Ti<sub>6</sub>CBi [R-3m]
functional: r²SCAN
Ti 3d orbital occupancy per atom: 2.9
Ti 3d-band center vs. E<sub>F</sub> (occupied states): -1.61 eV
C 2p orbital occupancy per atom: 3.4
C 2p-band center vs. E<sub>F</sub> (occupied states): -3.96 eV
Bi 6s orbital occupancy per atom: 1.6
Bi 6s-band center vs. E<sub>F</sub> (occupied states): -12.19 eV

Ba<sub>6</sub>Bi<sub>3</sub>Sb [P2<sub>1</sub>/c]
functional: r²SCAN+rVV10
Sb 5s orbital occupancy per atom: 1.8
centre of gravity of the occupied Sb 5s states with respect to the top of the valence band: -7.56 eV
Sb 5p orbital occupancy per atom: 5.0
centre of gravity of the occupied Sb 5p states with respect to the top of the valence band: -0.77 eV

Li<sub>3</sub>TlCl<sub>6</sub> [R3]
functional: r²SCAN
Tl 6s orbital occupancy per atom: 1.0
centre of gravity of the occupied Tl 6s states with respect to the top of the valence band: -5.42 eV
Tl 6p orbital occupancy per atom: 1.3
Cl 3p orbital occupancy per atom: 5.6
centre of gravity of the occupied Cl 3p states with respect to the top of the valence band: -1.15 eV

Sn<sub>5</sub>TeSe<sub>4</sub> [I4]
functional: r²SCAN+rVV10
Sn 5s orbital occupancy per atom: 1.9
centre of gravity of the occupied Sn 5s states with respect to the top of the valence band: -6.24 eV
Sn 5p orbital occupancy per atom: 1.8
Te 5s orbital occupancy per atom: 1.8
centre of gravity of the occupied Te 5s states with respect to the top of the valence band: -11.68 eV
Te 5p orbital occupancy per atom: 4.3

Rb<sub>2</sub>AgBiF<sub>6</sub> [P2<sub>1</sub>/c]
functional: r²SCAN
Bi 6p orbital occupancy per atom: 1.0
centre of gravity of the occupied Bi 6p states with respect to the top of the valence band: -5.41 eV
F 2p orbital occupancy per atom: 5.7
centre of gravity of the occupied F 2p states with respect to the top of the valence band: -4.01 eV

YAu<sub>3</sub>Ga [Pnma]
functional: r²SCAN
Y 4d orbital occupancy per atom: 2.2
Y 4d-band center vs. E<sub>F</sub> (occupied states): -3.05 eV
Au 5d orbital occupancy per atom: 9.6
Au 5d-band center vs. E<sub>F</sub> (occupied states): -4.89 eV
Ga 4s orbital occupancy per atom: 1.3
Ga 4s-band center vs. E<sub>F</sub> (occupied states): -7.03 eV

Sr4AmTi5O15 [C2/m]
functional: r²SCAN+U
Am 6d orbital occupancy per atom: 0.9
Am 6d-band center vs. E<sub>F</sub> (occupied states): -5.46 eV
Am 5f orbital occupancy per atom: 6.7
Am 5f-band center vs. E<sub>F</sub> (occupied states): -0.35 eV
Ti 3d orbital occupancy per atom: 1.9
Ti 3d-band center vs. E<sub>F</sub> (occupied states): -5.95 eV

Ti<sub>3</sub>ZnAl<sub>2</sub> [Cmmm]
functional: r²SCAN
Ti 3d orbital occupancy per atom: 3.0
Ti 3d-band center vs. E<sub>F</sub> (occupied states): -1.79 eV
Zn 3d orbital occupancy per atom: 9.9
Zn 3d-band center vs. E<sub>F</sub> (occupied states): -7.42 eV
Al 3p orbital occupancy per atom: 2.7
Al 3p-band center vs. E<sub>F</sub> (occupied states): -3.10 eV